First-principles data

Within GGA-PBEsol, Ag2SnSiTe4 (P1) is found to have a volume of the unit cell of 477.7 Å³ and a number of formula units Z of 2.

Within r2SCAN+rVV10, La6P5 (C2/m, no. 12) is found to have a unit cell volume (22 atoms) of 651.0 Å³ and a volume per atom of 29.59 Å³.

willemite-II Si3N4 was studied in GFN1-xTB (tight binding), where its unit cell volume (28 atoms) equals 291.9 Å³.

Within SevenNet-0 (machine-learned potential), PdNi2BiIn6 (Pm) is found to have a conventional cell volume (10 atoms) of 221.2 Å³ and a volume per atom of 22.12 Å³.

Within HSE, Na2HfO3 (Immm, no. 71) is found to have a unit-cell volume of 142.6 Å³ and a number of atoms in the cell of 12.

Bi4O4TeSe (Cmmm, no. 65) was studied in LDA, where its unit cell volume equals 370.4 Å³ and its number of formula units Z equals 2.

Within GGA-PBEsol, ScIn3O6 (P-6m2, no. 187) is found to have a cell volume (Z = 1) of 131.3 Å³.

Mn4Fe2GaGe (P-4m2, no. 115) was studied in r²SCAN, where its cell volume equals 103.3 Å³, its number of formula units Z equals 1 and its volume per atom equals 12.91 Å³.

Ti3NbAl4 (Pm) was studied in PET-OMAD-S (machine-learned potential), where its unit cell volume (8 atoms) equals 128.1 Å³.

VCr (Cmmm) was studied in mBEEF, where its cell volume V (4 atoms) equals 47.74 Å³.

Within GGA-PBEsol, Zr2N2O (Pnma) is found to have a unit cell volume (Z = 4) of 221.4 Å³.

Rb2Te5 (C2/m) was studied in r2SCAN+rVV10, where its conventional cell volume equals 547.0 Å³, its number of atoms in the cell equals 14 and its volume per atom equals 39.07 Å³.

RbO3I (R3m, no. 160) was studied in optB88-vdW, where its unit cell volume (hexagonal axes) equals 276.4 Å³, its number of atoms in the cell equals 15 and its volume per atom equals 18.42 Å³.

Within SevenNet-l3i5 (machine-learned potential), InGaAl2As2Sb2 (Pm, no. 6) is found to have a volume of the conventional unit cell of 451.6 Å³ and a number of formula units Z of 2.

Hf2VRh (P4/mmm, no. 123) was studied in GGA-PBEsol, where its unit cell volume equals 67.24 Å³, its number of formula units Z equals 1 and its volume per atom equals 16.81 Å³.

marcasite CrSb2 was studied in vdW-DF3-opt2, where its volume of the unit cell equals 135.6 Å³ and its number of atoms in the cell equals 6.